DFT results

Formula  Symmetry  Theory  Remark  Result
CuBi$_2$MnO$_6$  No. 12  HISS  not the ground state  unit cell volume 241.0 Å³; number of formula units Z 2; volume per atom 12.05 Å³
PbSc2ZrO6  P4/mmm  SevenNet-0+D3(BJ) (machine-learned potential)  -  unit cell volume 127.4 Å³; number of formula units Z 1
LaPtAs  No. 194  mBEEF  -  unit cell volume (6 atoms) 132.7 Å³
Ti$_2$CAs  No. 194  BEEF-vdW  -  unit cell volume (Z = 2) 107.0 Å³
Cd2NiO3  P-3m1  PBEsol  -  unit cell volume 69.19 Å³; number of formula units Z 1
ordered AlSe$_{0.5}$S$_{0.5}$  No. 164  LDA  -  unit cell volume (8 atoms) 178.9 Å³; volume per atom 22.36 Å³
NbHf$_2$C$_2$N  No. 156  MACE-MPA-0 (machine-learned potential)  -  unit cell volume (Z = 1) 71.46 Å³; volume per atom 11.91 Å³
W$_2$Nb$_4$C$_5$Si  No. 156  r2SCAN+SOC  -  unit cell volume (12 atoms) 142.9 Å³; volume per atom 11.91 Å³
Cd2MgZnTe4  I-4  revPBE+D3(BJ)  -  unit cell volume 515.2 Å³; number of formula units Z 2
In$_2$PBi  No. 122  r2SCAN  -  unit cell volume (16 atoms) 502.5 Å³
HfZrTaS6  P312  r2SCAN+D3(BJ)  -  unit cell volume 191.4 Å³; number of atoms in the cell 9; volume per atom 21.27 Å³
CsMgAs  No. 12  PBEsol  -  unit cell volume 410.5 Å³; number of atoms in the cell 12